Calculated properties

When the A15 W(110)/eulytine-type Bi4Ge3O12(110) interface is calculated with r2SCAN+rVV10 with HSE06 band edges (remark: this method failed a lab check: a barrier's change between two metals on one substrate), the φBp is 3.19 eV.
We ran r²SCAN on Zn2SnSiP4 [I-4] and found that its vibrational free energy at 50 K is 47 meV/atom, its vibrational free energy at 100 K is 44 meV/atom, its vibrational free energy at 200 K is 31 meV/atom, its vibrational free energy at 298 K is 8 meV/atom, its vibrational free energy at 600 K is -101 meV/atom and its vibrational free energy at 1000 K is -304 meV/atom.
When Ge2SeS [R3m] is calculated with r2SCAN and r2SCAN+rVV10, the ordinary index of refraction no (E ⊥ c) is 3.009 and the refractive index for light polarized along the c axis is 2.637.
We ran r2SCAN with HSE06 band edges on P vacancy in Zn2Ge2AsP3 [C2] (site 2b at 0 0.76 0.5) (remark: further charges may be stable) and found that its acceptor level (0/-) above Ev is 0.79 eV and its acceptor level (0/-) below Ec is 1.01 eV.
We ran r²SCAN on Ti2Rh5Si [Pbam] and found that its density of states at the Fermi level is 0.42 per eV per atom.
We ran r2SCAN+U on LuCrF6 [Fm-3m] and found that its E_hull is 35 meV/atom and its density is 4.32 g/cm3.
When holes in LiSbF4 [P213] is calculated with r2SCAN + SOC (remark: The holes are so heavy that they may hop rather than move in bands, which the calculation assumes), the (S²σ/τ)_max at room temperature is 11 ×10¹⁰ W/(m K² s), the (S²σ/τ)_max at T = 600 K is 10 ×10¹⁰ W/(m K² s) and the (S²σ/τ)_max at T = 900 K is 10 ×10¹⁰ W/(m K² s).
We ran HSE06 on Cs2WBr4F2 [C2/m] and found that its calculated VBM–CBM gap is 1.74 eV.
We ran r²SCAN on LaAu2Si [Cmcm] and found that its Re εr at 633 nm wavelength is 4.3 and its imaginary part of the dielectric constant at a wavelength of 633 nm is 20.
We ran SCAN+rVV10 on Fr2KLuI6 [Fm-3m] and found that its calculated VBM–CBM gap is 3.90 eV.
We ran r²SCAN on Na5AgO4 [C2/m] and found that its formation energy from the elements is -1.19 eV atom⁻¹.
We ran r²SCAN on Ca2Mg3Ga [R-3m] and found that its Mg quadrupolar coupling magnitude is 1.81 MHz, its highest NQR transition frequency for Mg is 0.526 MHz, its Vzz at the Ga nucleus is 1.74 ×10²¹ V/m², its (Vxx − Vyy)/Vzz at the Ga site is 0.00, its Ga quadrupolar coupling magnitude is 7.21 MHz and its highest NQR transition frequency for Ga is 3.60 MHz.
We ran r2SCAN+U on CrTiSnO6 [P42nm] and found that its effective hole mass parallel to the ab plane is 2.3 m₀ and its hole eff. mass (c direction) is 5.3 m₀.
We ran r²SCAN on Sr2Pd4SnSi3 [P-4m2] and found that its elastic tensor component C11 is 150 GPa, its elastic tensor component C12 is 55.2 GPa, its elastic tensor component C13 is 86.2 GPa, its elastic tensor component C33 is 138 GPa, its elastic tensor component C44 is 46.6 GPa and its elastic tensor component C66 is 32.1 GPa.
When AgAu2Zn5 [I4/mmm] is calculated with r²SCAN, the absorption cross section per particle volume (C_abs/V) for a small sphere immersed in water, 400 to 700 nm is 13 μm²/μm³ and the absorption cross section per particle volume (C_abs/V) for a small sphere immersed in water, 700 to 1350 nm is 2.2 μm²/μm³.
When spinel CdCr2O4 [Fd-3m] (temperature: 300 K) is calculated with r2SCAN+U, the κph is 21 W/mK, the monoisotopic lattice thermal conductivity is 22 W/mK, the lattice thermal conductivity κL for 100 nm grains is 12 W/mK, the phonon thermal diffusivity Dph is 7.9 mm²/s, the isochoric heat capacity Cv is 2.68 MJ/(m³ K) and the heat-capacity-weighted phonon–phonon linewidth in per cent of frequency is 0.67.